Calculated properties

ZrTiCSe (P6<sub>3</sub>mc, hexagonal)
functional: DFT (r2SCAN)
remark: metallic, and in good metals electrons carry most of the heat
Pugh ratio (K/G): 1.43
longitudinal sound velocity: 7.02 km/s
shear sound velocity: 4.23 km/s
Debye velocity: 4.67 km/s
Debye temperature T<sub>D</sub>: 565 K
minimum lattice thermal conductivity κ<sub>min</sub>: 1.4 W m-1 K-1

KAs<sub>4</sub>O<sub>6</sub>(N<sub>3</sub>) (P6/mmm, hexagonal)
functional: DFT (r2SCAN)
Pugh ratio (K/G): 2.62
longitudinal sound velocity: 4.18 km/s
shear sound velocity: 2.10 km/s
Debye velocity: 2.36 km/s
Debye temperature T<sub>D</sub>: 277 K
minimum lattice thermal conductivity κ<sub>min</sub>: 0.73 W m-1 K-1

CuZn<sub>2</sub>F<sub>8</sub> (C2/m, monoclinic)
functional: DFT (r2SCAN)
remark: metallic, and in good metals electrons carry most of the heat
Pugh ratio (K/G): 2.74
longitudinal sound velocity: 4.96 km/s
shear sound velocity: 2.46 km/s
Debye velocity: 2.76 km/s
Debye temperature T<sub>D</sub>: 367 K
minimum lattice thermal conductivity κ<sub>min</sub>: 1.1 W m-1 K-1

Zr<sub>3</sub>N<sub>2</sub> (R-3m, rhombohedral)
functional: DFT (r2SCAN)
remark: metallic, and in good metals electrons carry most of the heat
Pugh ratio (K/G): 1.86
longitudinal sound velocity: 6.98 km/s
shear sound velocity: 3.91 km/s
Debye velocity: 4.35 km/s
Debye temperature T<sub>D</sub>: 530 K
minimum lattice thermal conductivity κ<sub>min</sub>: 1.4 W m-1 K-1